AlMnCr (I4mm) by DFT-PBEsol → compression modulus 214 GPa
Cs3YbS3O12 (Cc) by DFT (r2SCAN) → abs(m_spin) on Yb (SOC) 0.85 Bohr magnetons